First-principles data

Formula & Space group & System & Functional & Remark & Result \\
\hline
(0001) rhombohedral RbIrS2 surface & No. 166 & - & r²SCAN & may be polar & surface energy per unit area 1.19 J/m2 \\
(110) ZnSc2S4 thiospinel surface & - & terminated by a half layer of ScS2, with ZnScS2 beneath & r²SCAN & - & change in distance of the outermost Sc atoms from the slab midplane on relaxation -0.30 Å \\